Calculated properties

hafnium tetrafluoride (HfF₄) [P4₂/m, no. 84] / r²SCAN / nearest neighbours (Hf–F): 2.03 Å
Br1 Cs1 Hg2 S2 [Pmmn, no. 59] / r2SCAN+rVV10 / nearest neighbours (Hg–S): 2.34 Å / nearest neighbours (Cs–S): 3.40 Å / nearest neighbours (Hg–Br): 3.73 Å